At the HSE06 level, PbSn4S5 in I4 shows a unit cell volume of 506.7 Å³, a number of formula units Z of 2 and a volume per atom of 25.33 Å³. At the GFN1-xTB (tight binding) level, Al3GaP4 in P-43m shows a unit cell volume of 173.3 Å³ and a number of atoms in the cell of 8. At the r2SCAN+D3(BJ) level, AlBAs2 in R3m shows a conventional cell volume (hexagonal axes, 12 atoms) of 217.1 Å³. At the PBEsol level, In2SeS2 in Pbcn shows a unit cell volume of 446.6 Å³, a number of atoms in the cell of 20 and a volume per atom of 22.33 Å³. According to rSCAN, L12 ScIn3 has a volume of the conventional unit cell of 90.16 Å³, a number of formula units Z of 1 and a volume per atom of 22.54 Å³. At the revPBE level, RbSc(SeO3)2 in P6_3mc shows a conventional cell volume (Z = 2) of 383.0 Å³ and a volume per atom of 19.15 Å³. At the MACE-MPA-0 (machine-learned potential) level, PtAg3 in Pm-3m shows a unit cell volume (Z = 1) of 68.91 Å³. According to AM05, ZrTiC2 in P-3m1 has a unit cell volume of 89.72 Å³, a number of atoms in the cell of 8 and a volume per atom of 11.21 Å³. According to r2SCAN, Cu21W11Se4S40 in C2 has a cell volume V of 3447 Å³ and a number of formula units Z of 2. At the r2SCAN level, La3CuNi in Cmcm shows a volume of the conventional unit cell of 530.4 Å³, a number of atoms in the cell of 20 and a volume per atom of 26.52 Å³. At the PET-MAD-S 1.6+D3(BJ) (machine-learned potential) level, LiScI4 in C2/m shows a unit cell volume of 404.4 Å³ and a number of formula units Z of 2. At the LDA level, LuScAs2O8 in I-4m2 shows a conventional cell volume of 283.2 Å³ and a number of atoms in the cell of 24. According to SCAN, L10 AgAu has a volume of the conventional unit cell of 33.87 Å³, a number of formula units Z of 1 and a volume per atom of 16.93 Å³. At the r2SCAN level, Hf4CuBe2 in Cmmm shows a volume of the conventional unit cell of 231.7 Å³ and a number of formula units Z of 2. At the PET-OMat-S (machine-learned potential) level, AlP in P4_2/mnm shows a unit cell volume of 174.8 Å³, a number of formula units Z of 4 and a volume per atom of 21.85 Å³. According to MS-PBEl, Ir2InCd in P4/mmm has a unit-cell volume (4 atoms) of 65.97 Å³.